Computed values

With r²SCAN, we obtain for EuNaFr2F6 (Fm-3m, cubic) a net moment per formula unit of 6.0 μB.
With r²SCAN, we obtain for Al2CuY (Cmcm, orthorhombic) a net moment per formula unit of 0.00 μB.
With HSE, we obtain for FeY2NaO6 (R-3, rhombohedral) (remark: another spin order may be lower) a net moment per formula unit of 3.0 μB.
With HSE, we obtain for LaNb7O12 (P21/c) a net moment per formula unit of 0.00 μB.